First-principles data

r2SCAN predicts that CuNa2P2O7 (C2/c, no. 15) has a B/G ratio of 1.78, a v_l of 5.24 km s⁻¹, a transverse acoustic velocity of 2.97 km s⁻¹, a Debye velocity of 3.30 km s⁻¹, a Debye temperature θ_D of 422 K and a minimum lattice thermal conductivity κ_min of 1.1 W/m·K.